DFT results

SrZrPt2Ga2 (P-3m1) / r²SCAN / mean interband ε″ (800–2500 nm): 20
tetragonal La2MgIr3P4 (P-4m2, #115) / r²SCAN / mean interband ε″ (800–2500 nm): 22
hexagonal PaPtCu (P6_3/mmc, #194) / r²SCAN / mean interband ε″ (800–2500 nm): 35
monoclinic ScNb5C5 (C2/m, #12) / r²SCAN / mean interband ε″ (800–2500 nm): 31
orthorhombic Sc2Pt2Ge3 (Cmcm, #63) / r²SCAN / mean interband ε″ (800–2500 nm): 24
tetragonal Y2Au3Ga5 (P-4m2, #115) / r²SCAN / mean interband ε″ (800–2500 nm): 27
tetragonal ZrRuSn (P4/nmm, #129) / r²SCAN / mean interband ε″ (800–2500 nm): 19
tetragonal HfZr5In4 (P4/mmm, #123) / r²SCAN / mean interband ε″ (800–2500 nm): 27
Sr4Pd3Ge (Pmm2) / r²SCAN / mean interband ε″ (800–2500 nm): 21
cubic Li3Pb (Fm-3m, #225) / r²SCAN / mean interband ε″ (800–2500 nm): 8.6
tetragonal Ti2RuPt (P4/mmm, #123) / r²SCAN / mean interband ε″ (800–2500 nm): 29
monoclinic Ru4Rh2Pt3 (C2/m, #12) / r²SCAN / mean interband ε″ (800–2500 nm): 119
tetragonal Zr6ZnAl (P4/mmm, #123) / r²SCAN / mean interband ε″ (800–2500 nm): 52
tetragonal Sr2AgIn3Al4 (P-4m2, #115) / r²SCAN / mean interband ε″ (800–2500 nm): 25
tetragonal LiLaSb2 (P4/nmm, #129) / r²SCAN+rVV10 / mean interband ε″ (800–2500 nm): 9.9
orthorhombic MgNbB4 (Immm, #71) / r²SCAN / mean interband ε″ (800–2500 nm): 15
tetragonal Sc2Pt3CuSi4 (P-4m2, #115) / r²SCAN / mean interband ε″ (800–2500 nm): 26
Zr2InAl2 (P4/mbm) / r²SCAN / mean interband ε″ (800–2500 nm): 30
monoclinic AgAu8Ge2 (C2/m, #12) / r²SCAN / mean interband ε″ (800–2500 nm): 58
rhombohedral Ca2LaPt9 (R-3m, #166) / r²SCAN / mean interband ε″ (800–2500 nm): 45
hexagonal Zr9W4B (P6_3/mmc, #194) / r²SCAN / mean interband ε″ (800–2500 nm): 49
ScCoGe3 (Cmmm) / r²SCAN / mean interband ε″ (800–2500 nm): 17
tetragonal Ru5GeSi4 (P4/mmm, #123) / r²SCAN / mean interband ε″ (800–2500 nm): 14
monoclinic TiPd8Ge2 (C2/m, #12) / r²SCAN / mean interband ε″ (800–2500 nm): 44
orthorhombic HfAgB (Cmcm, #63) / r²SCAN / mean interband ε″ (800–2500 nm): 18
TiV2Cr (P4/mmm) / r²SCAN / mean interband ε″ (800–2500 nm): 28
orthorhombic Ag5Au (Amm2, #38) / r²SCAN / mean interband ε″ (800–2500 nm): 9.7
CaPt3B (P-6m2) / r²SCAN / mean interband ε″ (800–2500 nm): 33
orthorhombic Y2RuSn2 (Ibam, #72) / r²SCAN / mean interband ε″ (800–2500 nm): 31
tetragonal CaRuIrGe2 (I-4m2, #119) / r²SCAN / mean interband ε″ (800–2500 nm): 16
monoclinic CaYRhGe2 (C2/m, #12) / r²SCAN / mean interband ε″ (800–2500 nm): 22
La2Rh2Zn (Immm) / r²SCAN / mean interband ε″ (800–2500 nm): 26